Calculated properties

r2SCAN+rVV10 shifted to the HSE06 gap gives CsNaCeBr6 in P-31c a refractive index for 589 nm light polarised normal to the c axis of 1.87 and a c-axis refractive index at 589 nm of 1.86.
HSE gives a (01-12) slab of palmierite-type barium phosphate (outermost layer BaO, subsurface O, from the bulk band edges) a conduction band minimum below the vacuum level of -0.69 eV.